Computed values

crystal, symmetry, functional, result
HfZrPtCu, "Amm2, #38", r2SCAN, energy above hull 23 meV/atom; cohesive energy 6.08 eV/atom; states at Fermi level 0.70 per eV per atom; unenhanced Sommerfeld coefficient 6.60 mJ/(mol K²); density 12.07 g/cm³; formation energy with spin-orbit coupling -0.675 eV/atom
Sr2Au7Ga, "P-4m2, #115", r2SCAN, energy above hull 73 meV/atom; cohesive energy 3.55 eV/atom; states at Fermi level 0.38 per eV per atom; unenhanced Sommerfeld coefficient 9.1 mJ/(mol K²); density 12.03 g/cm³; formation energy with spin-orbit coupling -0.508 eV/atom
CuPd2Te6, "P-31m, #162", r²SCAN+rVV10, energy above hull 11 meV/atom; cohesive energy 3.35 eV/atom; states at Fermi level 0.54 per eV per atom; unenhanced Sommerfeld coefficient 11.43 mJ/(mol K²); density 8.00 g/cm³; formation energy with spin-orbit coupling -0.235 eV/atom
AgOs2F12, "P-1, #2", r²SCAN+rVV10, energy above hull 0.0 meV/atom; cohesive energy 3.95 eV/atom; states at Fermi level 0.29 per eV per atom; unenhanced Sommerfeld coefficient 10.5 mJ/(mol K²); density 5.77 g/cm³; formation energy with spin-orbit coupling -1.892 eV/atom
Sc3Mn2RhGe3, "Amm2, #38", r2SCAN, energy above hull 0.0 meV/atom; cohesive energy 4.78 eV/atom; states at Fermi level 0.40 per eV per atom; unenhanced Sommerfeld coefficient 8.37 mJ/(mol K²); density 6.11 g/cm³
La17Al4V9N33, "F-43m, #216", r2SCAN, energy above hull 9 meV/atom; cohesive energy 6.00 eV/atom; states at Fermi level 0.31 per eV per atom; unenhanced Sommerfeld coefficient 45.4 mJ/(mol K²); density 5.87 g/cm³
Sc3Co2, P-3m1, r2SCAN, energy above hull 153 meV/atom; cohesive energy 4.39 eV/atom; states at Fermi level 0.65 per eV per atom; unenhanced Sommerfeld coefficient 7.60 mJ/(mol K²); density 4.70 g/cm³
BaRh3B2, "P6/mmm, #191", r2SCAN, energy above hull 20 meV/atom; cohesive energy 5.61 eV/atom; states at Fermi level 0.29 per eV per atom; unenhanced Sommerfeld coefficient 4.02 mJ/(mol K²); density 9.19 g/cm³